Calculated properties

At the r2SCAN+DMFT at 600 K, paramagnetic level, Li4 Nb2 Ni3 O16 Sn3 [Cm] shows a largest instantaneous local moment along one axis by DMFT of 1.91 μB, a paramagnet's largest lasting local moment along one axis by DMFT of 1.87 μB and a gap of the paramagnet by DMFT of 3.0 eV. According to r2SCAN+rVV10, C2H4K2N8O2 [P21/c] has an energy above hull of 174 meV/atom, a cohesive energy of 4.40 eV/atom and a density of 2.03 g/cm³. According to r2SCAN, beta-TaON(11-1) surface has a surface energy of 1.44 J/m2. According to LAK, In4AlAsSb4 [R3m] (remark: doubtful: so small a gap may close between the k-points) has a theoretical band gap of 0.02 eV. According to DD-RSH-CAM, interstitial H in Tl3VSe4 [I-43m] has a transition level above valence band (+1/0) of 0.56 eV and a transition level below conduction band (+1/0) of 2.03 eV. According to r2SCAN+rVV10, BaIn2Te4 [Cccm] (temperature: 300) has a lattice thermal conductivity along c at 300 K by the Boltzmann equation in r2SCAN of 1.15 W/(m K). At the PBEsol+SOC level, Hf1 N3 Zr2 [P-3m1] shows a superconducting gap of 1.2 meV, a gap spread of 40 %, a London penetration depth of 31 nm, a coherence length of 110 nm, a Sommerfeld coefficient with phonon enhancement of 7.5 mJ/(K² mol of formula units) and a states of both spins at Fermi level of 0.32 per eV per atom. At the PBEsol level, Ga1 Hf3 In2 Ir3 Mg3 [Imm2] (remark: doubtful) shows a static permittivity of 35.9. At the r2SCAN level, C3 N1 Zr4 [Pm-3m] shows a states at the Fermi level of 0.19 per eV per atom. At the r2SCAN level, YSiO2N [Cmcm] shows an electron density of states mass of 0.52 m_e, an effective density of conduction states at 300 K of 9.4e+18 per cm³, a distance to the next conduction band of 0.63 eV, a hole mass of 1.4 m_e, a hole density of states mass of 1.6 m_e and an effective density of valence states at 300 K of 5.2e+19 per cm³. According to r2SCAN, Mo1 Ru1 V2 [Fm-3m] has a plasma frequency of 3.91 eV, a rms Fermi velocity of 4.64 ×10⁵ m/s and a resistivity times mean free path of 16.8 ×10⁻¹⁶ Ω m². According to r2SCAN, orthorhombic ZnTa2O6 has a field gradient Vzz (Zn) of -3.46 ×10²¹ V/m², a field gradient's asymmetry (Zn) of 0.53, a quadrupole coupling size (Zn) of 10.2 MHz and a highest NQR line (Zn) of 2.92 MHz. According to r2SCAN+rVV10, CsTl2NbS4 [I-42m] has an energy above hull of 19 meV/atom, a cohesive energy of 4.07 eV/atom, a density of 5.19 g/cm³ and a formation energy with spin-orbit coupling of -0.967 eV/atom. At the MVS level, C5H5Cl3Zr [P21/m] (under 1.5 GPa) shows a theoretical smallest direct gap of 4.001 eV. According to r2SCAN+SOC, Cr3 Nb1 S8 [R-3m] has a spin magnetisation of 0.37 T. According to r2SCAN+rVV10, Ag(001) on LaAlO3(11−20) (rhombohedral perovskite structure) (remark: this method failed a lab check: a work of adhesion's change between two substrates) has a work of separation of 0.86 J/m², a work of adhesion (at most twice the metal's surface energy) of 0.86 J/m² and a contact angle of 110 degrees. According to r2SCAN+rVV10, La6NiBi2 [P-62m] has a bulk modulus of 45 GPa. According to r2SCAN+SOC, free holes in gittinsite (CaZrSi2O7) has a highest power factor over relaxation time (300 K) of 13 ×10¹⁰ W/(m K² s), a highest power factor over relaxation time (600 K) of 18 ×10¹⁰ W/(m K² s) and a highest power factor over relaxation time (900 K) of 18 ×10¹⁰ W/(m K² s). According to r2SCAN, ScAg8Al4 [I4/mmm] has a wavelength (dip in reflectance) of 460 nm and a reflectance (dip in reflectance) of 52 %. According to PBEsol, BaCdH2O2At2 [Cm] has a lowest optical phonon at the zone centre (negative if imaginary) of 29.52 cm⁻¹, a mean electronic relative permittivity of 4.367 and a long-wavelength refractive index (mean over directions) of 2.090. At the HSE06 level, BaSrMnTe3 [Pnma] shows a theoretical least direct gap of 2.08 eV and a theoretical band gap with spin-orbit coupling of 1.98 eV. According to r2SCAN+SOC, Ca1 Sr5 Te6 [C2/m] has a undoped conductivity over relaxation time (900 K) of 0.00010 ×10¹⁸ per Ω m s. According to r2SCAN, Ca2 Pt7 Si12 [P-3] has a unscreened plasma energy of free electrons of 3.40 eV, a least unscreened plasma energy over polarisations of 2.60 eV, a lowest plasmon of 19.19 eV, a sunlight absorbed by an opaque piece of 46 %, a daylight through a 10 nm film of 22 % and a width of hyperbolic range of 0.00 eV. At the r2SCAN level, PdRhF6 [R-3] shows a mean phonon frequency of 296 cm-1, a Debye temperature of the mean phonon frequency of 568 K, a widest phonon gap of 24 cm-1, a zero point energy of 55.0 meV/atom and an isochoric specific heat at 298 K of 0.509 J/(g K).